- Ge1 In1 Ti6 in #187: HISS conventional cell volume (8 atoms) 133.1 Å³